cubic strontium hafnate, free carriers (electrons) | HSE06 with spin–orbit coupling | Seebeck coefficient at 300 K and a carrier concentration of 1e+18 cm⁻³: -477 μV K⁻¹ | Seebeck coefficient at 300 K and a carrier concentration of 1e+19 cm⁻³: -282 μV K⁻¹ | Seebeck coefficient at 300 K and a carrier concentration of 1e+20 cm⁻³: -116 μV K⁻¹ | Seebeck coefficient at 300 K and a carrier concentration of 1e+21 cm⁻³: -39 μV K⁻¹
Mo₂Si (101) in #140 | DFT (r2SCAN) | E_surf: 2.46 J/m^2
C₄H₁₂CuN₂O₄ in #14, under an applied pressure of 2 GPa | r2SCAN+D3(BJ) | magnetization M: 0.04 μB per atom
Be₃Y on a-Al₂O₃ | r2SCAN with HSE06 band edges (remark: a learned potential made the glass; doubtful) | φBp: 4.837 eV
Ca₃Cu₄Si₄ (010) in #71, Ca₃Cu₄Si₄ termination above Ca₃Cu₄Si₄ | DFT (r2SCAN) | mean in-plane tensile surface stress: 0.5 N/m
Ca₂Ag₂In in #15 | DFT (r2SCAN) | electric field gradient Vzz at Ca: 0.75 ×10²¹ V/m² | electric field gradient asymmetry η at the calcium nucleus: 0.37 | size of the Ca NMR quadrupolar coupling CQ: 0.735 MHz | maximum calcium nuclear quadrupole resonance (NQR) frequency: 0.155 MHz | electric field gradient Vzz at Ag: 12.8 ×10²¹ V/m² | electric field gradient asymmetry η at the silver nucleus: 0.09
ZrCoSi in #62 | DFT (r2SCAN) | size of the Co NMR quadrupolar coupling CQ: 38.1 MHz | maximum cobalt nuclear quadrupole resonance (NQR) frequency: 7.56 MHz | electric field gradient Vzz at Si: 1.57 ×10²¹ V/m² | electric field gradient asymmetry η at the silicon nucleus: 0.97
LaAg₃Al₂ in #191 | PBEsol+SOC (remark: doubtful: it includes the strain energy of another functional's geometry) | ΔEf: -0.30 eV per atom